{"formula": "Cd2CeMnO6", "sg": "#14", "xc": "r2SCAN+U", "maximum spin moment within an atomic sphere [μ_B]": 2.65, "average spin splitting within 1 eV below the valence band maximum [eV]": 0.025, "average spin splitting within 1 eV above the conduction band minimum [eV]": 0.010, "min E(other magnetic orders) − min E(altermagnetic orders) [meV per magnetic atom]": 0.3}
{"formula": "ZnMnSnS4", "sg": "Imma", "xc": "DFT-r2SCAN", "maximum spin moment within an atomic sphere [μ_B]": 4.30, "min E(other magnetic orders) − min E(altermagnetic orders) [meV per magnetic atom]": -7.6}
{"formula": "CoFeNb6", "sg": "#200", "xc": "DFT-r2SCAN", "maximum spin moment within an atomic sphere [μ_B]": 2.51}
{"formula": "C2MnSc", "sg": "#194", "xc": "DFT-r2SCAN", "maximum spin moment within an atomic sphere [μ_B]": 2.51}
{"formula": "CaNiF4", "sg": "C2/c", "xc": "r2SCAN+U", "maximum spin moment within an atomic sphere [μ_B]": 1.72, "min E(other magnetic orders) − min E(altermagnetic orders) [meV per magnetic atom]": -0.5}
{"formula": "Ag6F12V", "sg": "#148", "xc": "DFT-r2SCAN", "maximum spin moment within an atomic sphere [μ_B]": 0.44}
{"formula": "CsBa2CoO4", "sg": "Cmcm", "xc": "r2SCAN+U", "maximum spin moment within an atomic sphere [μ_B]": 2.71}
{"formula": "FeO2Pt", "sg": "#166", "xc": "r2SCAN+U", "maximum spin moment within an atomic sphere [μ_B]": 3.92}